DFT results

With r²SCAN, we obtain for ScHf₅N₆ (space group No. 12) a vibrational entropy (50 K) of 17 J/(mol K), a vibrational entropy (100 K) of 68 J/(mol K), a vibrational entropy (200 K) of 169 J/(mol K), a vibrational entropy (298 K) of 254 J/(mol K), a vibrational entropy (600 K) of 438 J/(mol K) and a vibrational entropy (1000 K) of 584 J/(mol K). With r2SCAN+U+rVV10, we obtain for Na₂MoBr₆ (space group No. 148) a vibrational entropy (50 K) of 70.2 J/(mol K), a vibrational entropy (100 K) of 165.6 J/(mol K), a vibrational entropy (200 K) of 297.9 J/(mol K), a vibrational entropy (298 K) of 383.4 J/(mol K), a vibrational entropy (600 K) of 537.3 J/(mol K) and a vibrational entropy (1000 K) of 651.6 J/(mol K). With r²SCAN, we obtain for Cu2(AsO4)Cl (space group P21/m) a vibrational entropy (50 K) of 15.2 J/(mol K), a vibrational entropy (100 K) of 52.8 J/(mol K), a vibrational entropy (200 K) of 125.6 J/(mol K), a vibrational entropy (298 K) of 183.2 J/(mol K), a vibrational entropy (600 K) of 303.2 J/(mol K) and a vibrational entropy (1000 K) of 400.8 J/(mol K). With r²SCAN, we obtain for Al₂SbO₆ (space group No. 136) a vibrational entropy (50 K) of 3.6 J/(mol K), a vibrational entropy (100 K) of 19.8 J/(mol K), a vibrational entropy (200 K) of 72.9 J/(mol K), a vibrational entropy (298 K) of 127.8 J/(mol K), a vibrational entropy (600 K) of 256.5 J/(mol K) and a vibrational entropy (1000 K) of 364.5 J/(mol K). Calculations on C₈H₁₆N₂O₈S₂ (space group No. 2) with r2SCAN+rVV10 yield a vibrational entropy (50 K) of 40 J/(mol K), a vibrational entropy (100 K) of 126 J/(mol K), a vibrational entropy (200 K) of 281 J/(mol K), a vibrational entropy (298 K) of 410 J/(mol K), a vibrational entropy (600 K) of 731 J/(mol K) and a vibrational entropy (1000 K) of 1055 J/(mol K). With r²SCAN, we obtain for LaRu₃B₂ (space group No. 191) a vibrational entropy (50 K) of 18.0 J/(mol K), a vibrational entropy (100 K) of 55.2 J/(mol K), a vibrational entropy (200 K) of 119.4 J/(mol K), a vibrational entropy (298 K) of 167.4 J/(mol K), a vibrational entropy (600 K) of 263.4 J/(mol K) and a vibrational entropy (1000 K) of 337.8 J/(mol K). Calculations on La₃MnS₆ (space group No. 36) with r2SCAN+rVV10 yield a vibrational entropy (50 K) of 41 J/(mol K), a vibrational entropy (100 K) of 119 J/(mol K), a vibrational entropy (200 K) of 249 J/(mol K), a vibrational entropy (298 K) of 339 J/(mol K), a vibrational entropy (600 K) of 507 J/(mol K) and a vibrational entropy (1000 K) of 633 J/(mol K). With r2SCAN+rVV10, we obtain for Bi₃SbTe₆ (space group No. 166) a vibrational entropy (50 K) of 112 J/(mol K), a vibrational entropy (100 K) of 246 J/(mol K), a vibrational entropy (200 K) of 407 J/(mol K), a vibrational entropy (298 K) of 504 J/(mol K), a vibrational entropy (600 K) of 677 J/(mol K) and a vibrational entropy (1000 K) of 804 J/(mol K).